Calculated properties

## monoclinic ZrO2 (P21/c), Ga on Zr's site next to Si on Zr's site
HSE06 results
remark: some electrons of Ga_Zr–Si_Zr(-3) may be the host's own; the host may rearrange around Ga_Zr–Si_Zr(-3); a level of Ga_Zr–Si_Zr may be missing
metastable (2-/3-) triple acceptor level above the valence band: 4.96 eV

## La₃AsS₆ (Cmc2₁, No. 36), valence-band holes
r2SCAN + spin-orbit coupling results
maximum PF/τ at 300 K: 10 ×10¹⁰ W/(m K² s)
maximum PF/τ at 600 K: 14 ×10¹⁰ W/(m K² s)
maximum PF/τ at 900 K: 14 ×10¹⁰ W/(m K² s)

## LaMg9Ga3 (C2/m)
r²SCAN results
DOS at the Fermi level: 0.35 per eV per atom

## CaMn₂Ga₉ (P6/mmm, No. 191)
r²SCAN results
V_zz(Ca): -0.80 ×10²¹ V/m²
asymmetry parameter of the electric field gradient at Ca: 0.00
Ca NQCC (absolute value): 0.792 MHz
highest zero-field quadrupole resonance frequency of the Ca nuclei: 0.170 MHz
V_zz(Mn): 3.41 ×10²¹ V/m²
asymmetry parameter of the electric field gradient at Mn: 0.00

## Ca₂CdAs₂ (Cmc2₁, No. 36)
r²SCAN results
powder d_eff: 13.7 pm/V
maximum SHG coefficient d for parallel pump and harmonic polarizations: 23.8 pm/V
Miller δ: 0.025 pm/V

## R-3m RbLuSe2(10-11) on P4/nmm LaOCl(001), fit 2
r2SCAN+rVV10 results
work per unit area to separate the interface into two free surfaces: 0.263 J/m²
minimum atom–atom distance between film and substrate: 2.92 Å
interface dipole Δ: -1.11 eV

## Mg₂VI₆ (C2/m, No. 12), temperature: 300
Boltzmann equation in r2SCAN+U+rVV10 results
r2SCAN+U+vdW anisotropy of κ_lat at 300 K (max/min over directions): 7.3
vdW-corrected r2SCAN+U average fractional phonon linewidth at 300 K: 3.5 %
coherence fraction κ_C/κ_L at 300 K (r2SCAN+U, BTE): 4.00 %

## NbO₂I (Pnma, No. 62)
r2SCAN+rVV10 results
specific heat capacity at constant volume c_V (T = 298 K): 0.320 J/g·K

## CaV₂O₆ (C2/m, No. 12), Cl substitutional on O (Cl_O), 4i Wyckoff site with reduced coordinates (0.09, 0, 0.73)
r2SCAN with HSE06 band edges results
(+/0) donor level above the valence band: 2.59 eV
(+/0) donor level below the conduction band: 1.91 eV

## HfTi₂Ru (P4/mmm, No. 123)
r²SCAN results
average interband contribution to Im(ε) in the 800–2500 nm range: 34

## Tm₃B₅O₁₂ (Pmna, No. 53), O vacancy defect (VO), Wyck. 4h, x/a = 0, y/b = 0.24, z/c = 0.93
r2SCAN with HSE06 band edges results
remark: further charges may be stable
ZPL energy for hole capture by the 0 charge state: 4.26 eV
Franck–Condon shift for hole capture at charge 0: 1.63 eV
average phonon energy ⟨ħω⟩ for hole trapping at a defect of charge 0: 89 meV
lower limit on the Huang–Rhys factor for hole capture by a center of charge 0: 18.4
classical activation barrier to radiationless hole capture at a centre of charge 0: 1.06 eV
peak emission energy E_em for hole capture at charge 0 (if radiative): 2.63 eV

## Ba2TlNbO6 (R-3), -0.8% uniaxial strain along [0001]
HSE06 results
calculated band gap: 3.71 eV

## GeIrTe (P2₁/c, No. 14)
r²SCAN results
average Bader volume per Ge atom: 16.0 Å3
average Bader volume per Ir atom: 20.1 Å3
average Bader volume per Te atom: 24.7 Å3

## Ag₃BiO₃ (I4₁, No. 80)
HSE06 results
calculated band gap: 2.62 eV

## PbGe₂Si₅ (I4̄2m, No. 121)
r²SCAN results
wavenumber of the lowest-lying optical phonon at the Brillouin zone centre (negative if imaginary): 79.91 1/cm

## Cu₂Zn₃(AsO₄)₄ (P1, No. 1)
r²SCAN results
average Bader volume per Cu atom: 10.3 Å3
average Bader volume per Zn atom: 9.7 Å3
average Bader volume per As atom: 7.6 Å3
average Bader volume per O atom: 14.4 Å3

## BaCe₂FeS₅(213) surface (I4/mcm, No. 140), outermost layer S, subsurface BaFeS and CeS
r²SCAN results
WF: 3.85 eV

## HfSe₄Br₂Cl₄ (P1̄, No. 2)
r2SCAN + spin-orbit coupling results
valence-band spin splitting: 0.00 meV
valence-band spin-splitting strength α_v: 0.00 eV Å
spin splitting of the conduction band: 0.00 meV
conduction-band spin-splitting coefficient α: 0.00 eV Å

## Al₂SSe₂ (Imm2, No. 44)
mBJ results
calculated smallest direct gap: 3.210 eV

## Tl₂Cu₂NiF₆ (C2/m, No. 12)
r2SCAN+U results
highest spin moment in any atom-centred sphere: 1.74 Bohr magnetons

## RbCa2Nb3O10 (P4/mmm)
r2SCAN + spin-orbit coupling results
band gap E_g including spin-orbit coupling (r2SCAN): 2.08 eV

## NbFe₆Al₅ (Immm, No. 71)
HSE06 results
calculated band gap: 0.00 eV

## Y₃RhCu₃ (C2/m, No. 12)
r²SCAN results
σ_abs/V for a small spherical nanoparticle in water at λ = 400–700 nm: 20 μm²/μm³
σ_abs/V for a small spherical nanoparticle in water at λ = 700–1350 nm: 6.0 μm²/μm³

## C9H10N4O3 (P-1)
r2SCAN+rVV10 results
mean atoms-in-molecules (AIM) charge on C: 0.84 e
mean atoms-in-molecules (AIM) charge on H: 0.13 e
mean atoms-in-molecules (AIM) charge on O: -1.19 e
mean atoms-in-molecules (AIM) charge on N: -1.32 e